Computed values

We ran PET-OMat-S (machine-learned potential) on trigonal ScCoTeSe (space group P3m1) and found that its cell volume (Z = 1) is 84.11 Å³.

We ran r²SCAN+rVV10 on cubic VPd7 (space group Fm-3m) and found that its volume of the conventional unit cell (32 atoms) is 468.1 Å³ and its volume per atom is 14.63 Å³.

We ran r²SCAN+rVV10 on triclinic VSbP (space group P1) and found that its cell volume V (Z = 26) is 1485 Å³ and its volume per atom is 19.04 Å³.

We ran r2SCAN on Ag2NiCoO4 (space group P2/m) and found that its cell volume V is 88.80 Å³, its number of formula units Z is 1 and its volume per atom is 11.10 Å³.